Calculated properties

1. Nb2O5 in P1, #1: r2SCAN shifted to the HSE06 gap optical absorption edge at 1 μm⁻¹ (direct transitions only) 4.21 eV, calculated E_onset − E_g 1.16 eV, optical absorption edge at 10 μm⁻¹ (direct transitions only) 4.70 eV, direct absorption coefficient at 589 nm 0.00 per μm, ideal PCE at 0.5 μm absorber thickness (direct transitions only) 0.1 %